Computed values

With r²SCAN+rVV10, we obtain for orthorhombic Li(NH3)I in Cmc21 a formation energy of -0.76 eV per atom.
Calculations on rhombohedral Mg19OsS20 in R-3m with r²SCAN+rVV10 yield a formation energy of -1.58 eV per atom.
With r²SCAN, we obtain for tetragonal Y2Rh5ZnGa2 in P4/mbm a formation energy of -0.76 eV per atom.
Calculations on rhombohedral RbIn2UBr6 in R3 with r²SCAN+U yield a formation energy of -1.41 eV per atom.
Calculations on tetragonal Ti4NbPd3 in P4/mmm with r²SCAN yield a formation energy of -0.40 eV per atom.
With r²SCAN, we obtain for Hf3Ti2Al in Cmmm a formation energy of -0.13 eV per atom.
Calculations on tetragonal VCo4Ga3 in P4/mmm with SOGGA11 yield a formation energy of -0.24 eV per atom.
With SCAN+rVV10, we obtain for tetragonal ordered Cd0.2Zn0.8S0.8Se0.2 in I-4m2 a formation energy of -0.88 eV per atom.
With r²SCAN, we obtain for a statistically disordered mixed crystal of Co2Fe0.75Hf0.25Al in Fm-3m a formation energy of -0.40 eV per atom.
With PBEsol, we obtain for cubic TiCu5 in F-43m a formation energy of -0.02 eV per atom.
With r²SCAN+rVV10, we obtain for tetragonal Li5PbBi5ZnCl24 in I-4 a formation energy of -1.49 eV per atom.
With r²SCAN+rVV10, we obtain for monoclinic InTeI in P21/c a formation energy of -0.53 eV per atom.
Calculations on orthorhombic NbBr2Cl2 in Immm with HSE06+D3 yield a formation energy of -1.22 eV per atom.
Calculations on Ba2Pd6GeB in R-3m with r²SCAN yield a formation energy of -0.58 eV per atom.
Calculations on monoclinic ordered NaGaS0.5Se1.5 in C2 with r²SCAN yield a formation energy of -1.05 eV per atom.
With r²SCAN, we obtain for orthorhombic Al5Ge in Cmmm a formation energy of 0.10 eV per atom.
Calculations on tetragonal TaNbW3 in I4mm with PBEsol yield a formation energy of -0.09 eV per atom.
Calculations on monoclinic Cd3AsIBr2 in Pm with r²SCAN+rVV10 yield a formation energy of -0.63 eV per atom.
Calculations on a statistically disordered mixed crystal of TaxNb1−xON (x = 0.25) in P21/c with r²SCAN yield a formation energy of -2.04 eV per atom.
Calculations on Ba2ZnTeO6 in Fm-3m with SevenNet-0 (machine-learned potential) yield a formation energy of -2.01 eV per atom.
With PBEsol, we obtain for tetragonal ordered CoNiGe0.5Si0.5 in P4mm a formation energy of -0.31 eV per atom.
Calculations on tetragonal Y2NBi in P4/nmm with r²SCAN yield a formation energy of -1.52 eV per atom.
With r²SCAN, we obtain for orthorhombic TiNbCo5Pt in Pmm2 a formation energy of -0.20 eV per atom.
With PBEsol, we obtain for tetragonal AsGaO2S in P4mm a formation energy of -1.03 eV per atom.